Simulation summary

Crystal & Symmetry & Theory & Remark & Result \\
\hline
Sr4Zr4O11 & P1 & DFT (r2SCAN) & signs depend on the cell's orientation & piezoelectric strain tensor component d11 0.4 pC/N; piezoelectric strain tensor component d12 1.0 pC/N; piezoelectric strain tensor component d13 -0.5 pC/N; piezoelectric strain tensor component d14 0.4 pC/N; piezoelectric strain tensor component d15 -3.7 pC/N; piezoelectric strain tensor component d16 3.8 pC/N \\
CdZnSe2 & Pmn21 & r2SCAN+rVV10 and r2SCAN & signs depend on the cell's orientation & piezoelectric strain tensor component d15 5.9 pC/N; piezoelectric strain tensor component d24 6.8 pC/N; piezoelectric strain tensor component d31 2.1 pC/N; piezoelectric strain tensor component d32 2.6 pC/N; piezoelectric strain tensor component d33 -4.6 pC/N \\
Bi2La4O9 & No. 1 & DFT (r2SCAN) & signs depend on the cell's orientation & piezoelectric strain tensor component d21 3.2 pC/N; piezoelectric strain tensor component d22 -8.3 pC/N; piezoelectric strain tensor component d23 -1.2 pC/N; piezoelectric strain tensor component d24 5.5 pC/N; piezoelectric strain tensor component d25 60.4 pC/N; piezoelectric strain tensor component d26 -27.6 pC/N \\
Ge7Si9 & Pm & DFT (r2SCAN) & signs depend on the cell's orientation & piezoelectric strain tensor component d11 0.0 pC/N; piezoelectric strain tensor component d12 0.0 pC/N; piezoelectric strain tensor component d13 0.0 pC/N; piezoelectric strain tensor component d15 0.0 pC/N; piezoelectric strain tensor component d24 0.0 pC/N; piezoelectric strain tensor component d26 0.0 pC/N \\
CrO6PtTa & No. 102 & PBEsol+U & signs depend on the cell's orientation & piezoelectric strain tensor component d15 -0.7 pC/N; piezoelectric strain tensor component d31 0.1 pC/N; piezoelectric strain tensor component d33 -1.5 pC/N \\
Ag2GeS3SeSr & No. 1 & DFT (r2SCAN) & signs depend on the cell's orientation & piezoelectric strain tensor component d31 -5.0 pC/N; piezoelectric strain tensor component d32 -3.1 pC/N; piezoelectric strain tensor component d33 9.7 pC/N; piezoelectric strain tensor component d34 8.2 pC/N; piezoelectric strain tensor component d35 -5.5 pC/N; piezoelectric strain tensor component d36 -11.0 pC/N \\
lanthanum orthotellurate & No. 19 & DFT (r2SCAN) & signs depend on the cell's orientation & piezoelectric strain tensor component d14 1.4 pC/N; piezoelectric strain tensor component d25 6.4 pC/N; piezoelectric strain tensor component d36 1.1 pC/N \\
ordered Sc0.125Al0.875N & No. 8 & DFT (r2SCAN) & signs depend on the cell's orientation & piezoelectric strain tensor component d31 -0.1 pC/N; piezoelectric strain tensor component d32 0.4 pC/N; piezoelectric strain tensor component d33 -0.3 pC/N; piezoelectric strain tensor component d35 -2.7 pC/N \\